orthorhombic Ba2AgSn3 intermetallic in Fmmm
functional: DFT-r2SCAN
cell volume: 1638 Å³
number of formula units Z: 8
volume per atom: 34.12 Å³

monoclinic TiK2Br4I2 in C2/m
functional: DFT-HSE06
volume of the unit cell (Z = 2): 657.5 Å³
volume per atom: 36.53 Å³

rhombohedral scandium chromium oxide (Sc3CrO6) in R-3
functional: DFT (LDA)
conventional cell volume (hexagonal axes): 649.8 Å³
number of formula units Z: 6

monoclinic barium strontium zinc telluride (BaSr2ZnTe4) in P2/m
functional: DFT-PBEsol
unit-cell volume: 279.8 Å³
number of formula units Z: 1

Sr2PtAl in R3m
functional: PET-OMat-S (machine-learned potential)
unit-cell volume (hexagonal axes, Z = 3): 420.4 Å³

monoclinic Ga2In4P3As3 in Cm
functional: PET-OMat-S (machine-learned potential)
unit cell volume (Z = 2): 626.0 Å³

tetragonal CrFePd2Pt4 intermetallic in P4/mmm
functional: DFT-PBEsol
cell volume V: 114.1 Å³
number of formula units Z: 1

monoclinic MoAg2I4O14 in C2/c
functional: vdW-DF-cx
unit cell volume: 1185 Å³
number of formula units Z: 4